Computed values

1. NbAgCo3Ni (R3m): DFT-LDA (remark: another spin order may be lower) magnetic moment 1.26 μB/formula unit
2. 1T-VSe2 (P-3m1): r2SCAN+rVV10 magnetic moment 1.08 μB/formula unit